DFT results

Task: estimate the r²SCAN result for Mg4GaGe3 (Pmm2, No. 25).
Answer: rigidity modulus 21.0 GPa, tensile modulus 56.4 GPa, Poisson's ratio 0.34, theoretical density 4.05 g/cc, inverse volume compressibility 59.4 GPa and universal anisotropy index (5G_V/GR + KV/KR − 6) 1.4